Computed values

DFT-PBEsol predicts that CdCoO3 in Pm-3m has a volume of the unit cell (5 atoms) of 50.84 Å³. PET-OMAD-S (machine-learned potential) predicts that VPO5 in #15 has a cell volume (Z = 4) of 322.9 Å³. optB86b-vdW gives Ti2MoSn in #123 a volume of the unit cell of 68.43 Å³, a number of formula units Z of 1 and a volume per atom of 17.11 Å³. SevenNet-0 (machine-learned potential) predicts that Co2FePd5 in #139 has a unit cell volume (Z = 2) of 225.0 Å³. DFT-r2SCAN gives La3AsS3 in P21/m a unit cell volume (14 atoms) of 408.6 Å³. DFT-r2SCAN gives MgZn7O8 in Cm a volume of the unit cell of 380.0 Å³, a number of atoms in the cell of 32 and a volume per atom of 11.87 Å³. DFT-PBEsol gives In3Al3N4As2 in P3m1 a cell volume of 200.5 Å³ and a number of atoms in the cell of 12. DFT-r2SCAN predicts that Ti2Pd3 in Cmcm has a volume of the unit cell (20 atoms) of 308.2 Å³. PET-OMat-S (machine-learned potential) predicts that In8NAs7 in #146 has a volume of the conventional unit cell (hexagonal axes) of 1206 Å³ and a number of formula units Z of 3. HSE06+D3 gives CTe2 in #136 a cell volume of 242.3 Å³, a number of formula units Z of 2 and a volume per atom of 40.39 Å³. SevenNet-l3i5 (machine-learned potential) gives ScAlN2 in #123 a unit-cell volume of 40.80 Å³ and a number of formula units Z of 1. DFT-PBEsol predicts that xenotime YPO4 in #141 has a unit-cell volume of 284.5 Å³, a number of atoms in the cell of 24 and a volume per atom of 11.86 Å³.